Simulation summary

r2SCAN+D3(BJ)-ATM+SOC run on Cu2ZnGeTe4 (space group I-4) finished: volume of the conventional unit cell (Z = 2) = 429.4 Å³